{"compound": "cubic barium tin oxide", "system": "electron carriers", "method": "r2SCAN with spin–orbit coupling", "thermopower S with 1e+18 carriers/cm³ at 600 K [μV K⁻¹]": -375, "thermopower S with 1e+19 carriers/cm³ at 600 K [μV K⁻¹]": -188, "thermopower S with 1e+20 carriers/cm³ at 600 K [μV K⁻¹]": -59}
{"compound": "Li4UO5", "space_group": "I4/m", "system": "electron carriers", "method": "r2SCAN with spin–orbit coupling", "remark": "The electrons are so heavy that they may hop rather than move in bands, which the calculation assumes", "thermopower S with 1e+18 carriers/cm³ at 600 K [μV K⁻¹]": -852, "thermopower S with 1e+19 carriers/cm³ at 600 K [μV K⁻¹]": -654, "thermopower S with 1e+20 carriers/cm³ at 600 K [μV K⁻¹]": -455, "thermopower S with 1e+21 carriers/cm³ at 600 K [μV K⁻¹]": -252}
{"compound": "ScCuGe", "space_group": "P-62m", "system": "electron carriers", "method": "HSE06 with spin–orbit coupling", "thermopower S with 1e+18 carriers/cm³ at 600 K [μV K⁻¹]": -20, "thermopower S with 1e+19 carriers/cm³ at 600 K [μV K⁻¹]": -21, "thermopower S with 1e+20 carriers/cm³ at 600 K [μV K⁻¹]": -21, "thermopower S with 1e+21 carriers/cm³ at 600 K [μV K⁻¹]": -12}
{"compound": "InAlO2", "space_group": "R-3m", "system": "holes", "method": "r2SCAN with spin–orbit coupling", "remark": "The undoped crystal's own electrons and holes change the coefficient by 10 μV/K or more up to 10¹⁸ per cm³ at 300 K, up to 10¹⁹ at 600 K and up to 10¹⁹ at 900 K, and the second set's often at heavier doping and lower temperature too. Those values hang on the gap, and on giving electrons and holes the same relaxation time. r2SCAN usually makes a gap too narrow. HSE06 gives these bands a gap of 0.38 eV", "thermopower S with 1e+18 carriers/cm³ at 600 K [μV K⁻¹]": 172, "thermopower S with 1e+19 carriers/cm³ at 600 K [μV K⁻¹]": 206, "thermopower S with 1e+20 carriers/cm³ at 600 K [μV K⁻¹]": 68}